Calculated properties

We ran a learned potential, harmonic, on a structure that the potential relaxed and DFT didn't on Na₅Mn₂AlF₁₂ (space group P1̄) and found that its vibrational contribution to the entropy at T = 298 K (ML potential) is 502 J/(mol K). When V₂MoF₈ (space group C2/m) is calculated with r2SCAN+U, the phonon entropy at 50 K is 16 J/(mol K), the phonon entropy at 100 K is 63 J/(mol K), the phonon entropy at 200 K is 166 J/(mol K), the phonon entropy at 298 K is 251 J/(mol K), the phonon entropy at 600 K is 426 J/(mol K) and the phonon entropy at 1000 K is 561 J/(mol K).